Computed values

Yb5Ag3 (space group I4/mcm)
functional: r2SCAN
Yb 5d contribution to N(EF) in states per eV per Yb atom: 0.66
Yb 4f contribution to N(EF) in states per eV per Yb atom: 0.65
Ag 4d contribution to N(EF) in states per eV per Ag atom: 0.040

SrRhSi₂ (space group P2₁/m, no. 11)
functional: r2SCAN
elastic modulus c44: 71.0 GPa
elastic modulus c55: 55.1 GPa
elastic modulus c66: 64.2 GPa
elastic modulus c15: -3.2 GPa
elastic modulus c25: 16.2 GPa
elastic modulus c35: -13.3 GPa